With PET-OMat-S (machine-learned potential), we obtain for Si3CSn2 [Imm2] a unit cell volume (12 atoms) of 252.4 Å³.

With r2SCAN+rVV10, we obtain for GaAl2As3 [I-4m2] a unit cell volume (Z = 2) of 271.8 Å³.

With r²SCAN, we obtain for Na4SSe [P4/mmm] a unit cell volume of 145.6 Å³, a number of formula units Z of 1 and a volume per atom of 24.26 Å³.

With r²SCAN, we obtain for BaSr4Ti5O15 [P4/mmm] a unit cell volume of 302.2 Å³, a number of formula units Z of 1 and a volume per atom of 12.09 Å³.

Calculations on HfPt2Al [Fm-3m] with r2SCAN+SOC yield a unit cell volume of 263.9 Å³, a number of atoms in the cell of 16 and a volume per atom of 16.49 Å³.

With r²SCAN, we obtain for M'-LuTaO4 [P2/c] a unit cell volume (Z = 2) of 143.5 Å³.

With PBEsol, we obtain for HfZrCN [R3m] a unit cell volume (hexagonal axes) of 144.7 Å³, a number of atoms in the cell of 12 and a volume per atom of 12.06 Å³.

With r²SCAN, we obtain for Lu2Co9Ge8 [P6/mmm] a unit cell volume (Z = 1) of 252.3 Å³.

With OFR2, we obtain for Cu2TlAlS4 [I-4] a unit cell volume of 319.6 Å³ and a number of atoms in the cell of 16.

Calculations on Al2BN2Sb [P3m1] with r²SCAN yield a unit cell volume of 161.3 Å³ and a number of atoms in the cell of 12.

With r²SCAN, we obtain for NaCaYF6 [P312] a unit cell volume (9 atoms) of 137.1 Å³.

Calculations on Pd2ZrGa [Fm-3m] with r²SCAN yield a unit cell volume of 263.5 Å³, a number of formula units Z of 4 and a volume per atom of 16.47 Å³.

With PET-MAD-S 1.6 (machine-learned potential), we obtain for ordered CdS0.5Se0.5 [Cm] a unit cell volume of 648.7 Å³ and a number of atoms in the cell of 24.

Calculations on CsBeVS3 [Cmcm] with HSE06 yield a unit cell volume (Z = 4) of 531.8 Å³.

Calculations on La2AuGe [P4/mmm] with PBEsol yield a unit cell volume of 101.4 Å³ and a number of formula units Z of 1.

Calculations on HfMoP [P-62m] with MACE-MPA-0 (machine-learned potential) yield a unit cell volume of 140.1 Å³, a number of formula units Z of 3 and a volume per atom of 15.56 Å³.